{"compound": "triclinic CaAuF5", "space_group": "P-1", "system": "+0.5% isotropic strain within the (001) plane", "method": "DFT-r2SCAN", "remark": "doubtful: two programs disagree under PBEsol", "lattice constant b [Å]": 5.109}